orthorhombic NiFe2Si3 (No. 65) | DFT (r2SCAN) | unit cell volume (12 atoms): 126.7 Å³ | volume per atom: 10.56 Å³
tetragonal TaK2SbO6 (No. 123) | MACE-MPA-0 (machine-learned potential) | cell volume (10 atoms): 130.5 Å³